r²SCAN run on monoclinic CsCuHgS2 (cesium copper mercury sulfide) in No. 8 finished: mass per unit volume = 5.89 g/cm^3, E_coh per atom = 2.83 eV/atom
r²SCAN run on Eu2CuO4 in I4/mmm finished: site magnetic moment (max.) = 5.95 Bohr magnetons, saturation magnetic polarisation Js = 0.00 T, energy by which FM order is favored over the best competing order = -17 meV per magnetic atom
PET-OMAD-S (machine-learned potential) run on rhombohedral AuGaO2 (gold gallium oxide) in No. 166 finished: arithmetic mean of the Voigt and Reuss shear moduli = 61.31 GPa, Young's modulus (Voigt–Reuss–Hill average) = 163.8 GPa, single-crystal elastic constant C11 = 245.0 GPa, single-crystal elastic constant C12 = 96.29 GPa, single-crystal elastic constant C13 = 108.4 GPa, single-crystal elastic constant C33 = 437.1 GPa
PBEsol, at 300 K with vibrations run on hexagonal Zr5SiSb3 in No. 193 finished: finite-temperature volume V at 300 K (DFT-PBEsol, vibrations included) = 20.52 Å³/atom
r2SCAN+rVV10 run on vacancy-ordered double perovskite rubidium hexachlorotitanate(IV) finished: magnetic moment = 0.00 μ_B/atom
r²SCAN run on orthorhombic Ba4SnTe5 (barium tin telluride) in No. 44 finished: mass per unit volume = 5.10 g/cm^3, decomposition energy (negative if stable) = 30 meV/atom, E_coh per atom = 4.00 eV/atom
r2SCAN+rVV10, averaged at 300 K run on CuFeS2 in I-42d finished: mean hole effective mass mh* = 1.01 m₀
SCAN run on zinc-blende Sn0.5Ge0.5, +3% biaxial strain in the (001) plane, other dimensions held finished: density of electronic states g(E) within roughly 0.2 eV on either side of the Fermi level = 0.062 states/eV per atom
PBEsol+DMFT at 600 K with a fixed double counting run on orthorhombic intermetallic ThMnCo4 in No. 65, double counting: fixed, kelvin: 600 finished: percentage of magnetic-ion-derived states at the poorer edge of the DMFT gap Eg, reported as 0 if Eg is zero or set by a wide band = 0.0 %
r2SCAN+U run on Ra2FeO3I in P4/nmm finished: mean atomic volume = 22.4 Å³/atom
r²SCAN run on hexagonal Mn2Cu3Si (manganese copper silicide) in No. 194 finished: site magnetic moment (max.) = 4.00 Bohr magnetons, saturation magnetic polarisation Js = 0.00 T, abs((N_↑ − N_↓)/(N_↑ + N_↓)) at EF = 0.0 %, energy by which FM order is favored over the best competing order = -117 meV per magnetic atom
GFN1-xTB (tight binding) run on rhombohedral ordered In0.4Al0.6P0.6As0.4 in No. 160, +1.6% biaxial strain in the (0001) plane finished: mean atomic volume = 23.8 Å³/atom
PET-OMAD-S (machine-learned potential) run on tetragonal ordered Zn0.5Cd0.5Te in No. 115 finished: mean atomic volume = 31.0 Å³/atom
r2SCAN+rVV10 run on orthorhombic CsBeCl3 (cesium beryllium chloride) in No. 62 finished: mass per unit volume = 3.04 g/cm^3, decomposition energy (negative if stable) = 11 meV/atom, E_coh per atom = 3.76 eV/atom
r2SCAN+rVV10 run on InMo3Se3 in P63/m finished: magnetic moment = 0.00 μ_B/atom
r2SCAN, for the best-conducting or the mean polarisation run on monoclinic Zr2Se3 (zirconium selenide) in No. 15 finished: lowest plasmon energy ħω_p (highest-conductivity or averaged polarization) = 19.45 eV
PBE+rVV10L run on MgZnO2 in P-4m2 finished: directional harmonic mean hole mass ⟨1/mh*⟩⁻¹ = 0.793 m₀
PBE run on ZnHg3Se4 in P-43m finished: mean atomic volume = 28.8 Å³/atom
r²SCAN run on tetragonal TiAlN2 (titanium aluminum nitride) in No. 129 finished: mean atomic volume = 8.9 Å³/atom
r2SCAN+rVV10 run on orthorhombic platinous bromide in No. 58 finished: mass per unit volume = 7.47 g/cm^3, decomposition energy (negative if stable) = 61 meV/atom, E_coh per atom = 3.26 eV/atom [experiment: PtBr2 (phase not stated): density = 6.652 g/cm³, cohesive energy = 2.96 eV per atom (heats of formation)]
r²SCAN run on Hf2Be4O in P-6m2 finished: mass per unit volume = 8.25 g/cm^3, decomposition energy (negative if stable) = 186 meV/atom, E_coh per atom = 5.20 eV/atom, density of states at the Fermi level = 0.19 per eV per atom
r²SCAN run on UAlSi in P63/mmc finished: mass per unit volume = 7.99 g/cm^3, decomposition energy (negative if stable) = 17 meV/atom, E_coh per atom = 4.93 eV/atom, density of states at the Fermi level = 0.40 per eV per atom
r2SCAN+rVV10 run on trigonal NaCo2InSe4 (sodium cobalt indium selenide) in No. 164 finished: mass per unit volume = 5.29 g/cm^3, decomposition energy (negative if stable) = 50 meV/atom, E_coh per atom = 3.68 eV/atom
phonons alone in PBEsol, at 300 K run on CuS in Amm2 finished: electron mean free path λ (300 K) = 7.3 nm